{"compound": "AlN", "system": "Al-site As (As_Al)", "method": "DD-RSH-CAM", "remark": "further charges may be stable", "(0/2+) thermodynamic transition level above the valence band edge [eV]": 4.01, "(0/2+) thermodynamic transition level below the conduction band edge [eV]": 2.46, "(2-/0) thermodynamic transition level above the valence band edge [eV]": 5.21, "(2-/0) thermodynamic transition level below the conduction band edge [eV]": 1.26, "(4-/2-) thermodynamic transition level above the valence band edge [eV]": 6.17, "(4-/2-) thermodynamic transition level below the conduction band edge [eV]": 0.30}
{"compound": "Ca₂Pt₄AuGa₃", "space_group": "P4̄m2", "method": "DFT-r2SCAN", "bulk resistivity times mean free path along the axis where the product is largest [×10⁻¹⁶ Ω m²]": 18.0}
{"compound": "Ta3C", "space_group": "R-3m", "method": "DFT-r2SCAN", "shear elastic modulus [GPa]": 52.7, "elastic modulus [GPa]": 147, "Poisson's ratio ν": 0.40, "mass density [g/cm^3]": 15.3, "bulk modulus under hydrostatic loading [GPa]": 243, "universal anisotropic index": 61}
{"compound": "TiTaNbIr", "space_group": "F4̄3m", "system": "neutral vacant Ti site (Va_Ti), relative to the pure elements, supercell of 32 atoms", "method": "r2SCAN+SOC", "defect formation energy [eV]": 3.75}
{"compound": "TmFe₄Si₂", "space_group": "Pnnm", "method": "DFT-r2SCAN", "distance between the nearest iron and silicon atoms [Å]": 2.35, "distance between the nearest thulium and silicon atoms [Å]": 2.87}
{"compound": "AgInGa4S4Se4", "space_group": "P-42m", "system": "+0.75% shear strain between [110] and [001]", "method": "DFT-PBEsol", "remark": "without LO-TO splitting", "top zone-centre optical mode [cm^-1]": 337}
{"compound": "RbCdScS3", "space_group": "P21/m", "method": "r2SCAN+rVV10", "distance between the nearest cadmium and sulfur atoms [Å]": 2.45, "distance between the nearest scandium and sulfur atoms [Å]": 2.48, "distance between the nearest rubidium and sulfur atoms [Å]": 3.28}
{"compound": "CaAg₂SiSe₄(100) surface", "space_group": "I222", "system": "10.6 Å thick film", "method": "DFT-HSE06", "surface electron affinity χ [eV]": 4.45}
{"compound": "α-Fe2O3", "space_group": "R-3c", "system": "(01-12) surface, ending in O over Fe", "method": "r2SCAN+U", "outward relaxation of surface O atoms relative to the slab center [Å]": -0.06}
{"compound": "SrAg₂Zn₂", "space_group": "I4/mmm", "method": "DFT-r2SCAN", "mean Bader effective charge QB of Sr [e]": 1.43, "mean Bader effective charge QB of Ag [e]": -0.71, "mean Bader effective charge QB of Zn [e]": 0.00}
{"compound": "Hf₅MnSn₂", "space_group": "I4/mcm", "method": "DFT-r2SCAN", "cell volume per atom [Å^3/atom]": 20.9}
{"compound": "Na₅Zr₂F₁₃", "space_group": "C2/m", "method": "DFT-r2SCAN", "K/μ": 2.18, "longitudinal sound velocity vL [km/s]": 4.92, "transverse speed of sound [km/s]": 2.62, "average speed of sound [km/s]": 2.93, "θ_Debye [K]": 369, "minimum lattice thermal conductivity κ_min [W m-1 K-1]": 1.0}
{"compound": "PbS(100) grown on As₂O₅(100)", "method": "r2SCAN+rVV10", "work of separation [J m⁻²]": 0.99, "minimum atom–atom distance between film and substrate [Å]": 2.31, "interface dipole [eV]": -2.18}
{"compound": "ordered In₀.₅Al₀.₅Se", "space_group": "C2/c", "method": "r2SCAN+rVV10", "density of states effective mass for electrons [m0]": 0.28, "electron effective density of states (Nc) at 300 K [per cm³]": 3.8e+18, "energy of the next conduction band above the lowest one [eV]": 2.56, "effective mass of a hole (m*h) [m0]": 0.44, "hole DOS mass mdh [m0]": 0.71, "effective density of states at the valence band edge at 300 K [per cm³]": 1.5e+19}
{"compound": "Ta₃Ag/a-HfO₂", "method": "r2SCAN with HSE06 band edges", "remark": "a learned potential made the glass; doubtful", "hole injection barrier [eV]": 4.138}
{"compound": "Li2CdGeSe4", "space_group": "I-4", "system": "(101) surface", "method": "DFT-r2SCAN", "remark": "may be polar", "E_surf [J m⁻²]": 0.43}
{"compound": "InGa₂Sn₂", "space_group": "P4/mbm", "method": "DFT-r2SCAN", "color coordinate L*": 95, "a* value": 0.00, "b* coordinate in CIELAB colour space": 0.00, "chroma (C*ab)": 1}
{"compound": "ordered SbTe₀.₅S₂.₅", "space_group": "Cmcm", "method": "r2SCAN+rVV10", "pressure derivative of the band gap [meV/GPa]": -290, "computed band-gap deformation potential dE_g/d ln V [eV]": 6.06, "computed rate of change of the minimum vertical gap with the natural logarithm of volume [eV]": 5.11, "bulk modulus under hydrostatic loading [GPa]": 20.9}
{"compound": "Mg₃WO₆", "space_group": "R3̄", "system": "O-site C (C_O), Wyck. 18f, x/a = 0.02, y/b = 0.19, z/c = 0.89", "method": "r2SCAN with HSE06 band edges", "remark": "further charges may be stable", "(+/4+) thermodynamic transition level above the valence band edge [eV]": 2.91, "(+/4+) thermodynamic transition level below the conduction band edge [eV]": 1.89, "(2-/+) thermodynamic transition level above the valence band edge [eV]": 3.38, "(2-/+) thermodynamic transition level below the conduction band edge [eV]": 1.43}
{"compound": "Sr₂ScMoO₆", "space_group": "P1̄", "method": "r2SCAN+U", "electron effective mass me* at 19° from c [m0]": 0.65, "effective electron mass at 21° to the [111] direction [m0]": 0.70}
{"compound": "RbAm2Cl6", "space_group": "P-31m", "method": "r2SCAN+rVV10", "distance between the nearest americium and chlorine atoms [Å]": 2.79, "distance between the nearest rubidium and chlorine atoms [Å]": 3.25}
{"compound": "GaS", "space_group": "R3m", "measured": "GaS (P63/mmc): formation enthalpy = -196 kJ/mol", "method": "PBEsol+D3(BJ)", "ΔHf [eV per atom]": -0.74}
{"compound": "LaPt3Zn2", "space_group": "P6/mmm", "method": "DFT-HSE06", "lowest optical-branch frequency at the BZ center (negative for an imaginary mode) [cm^-1]": -32.48}
{"compound": "Na(110) grown on Bi₂Se₃(0001)", "method": "r2SCAN+rVV10", "minimum atom–atom distance between film and substrate [Å]": 2.81, "interface dipole [eV]": -1.49}